Cs2Se2S [Pmc2_1] was studied in r²SCAN, where its modulus of rigidity equals 4 GPa and its Young modulus equals 11 GPa. Al2B5 [C2/m] was studied in r²SCAN, where its average volume per atom equals 9 A^3/atom.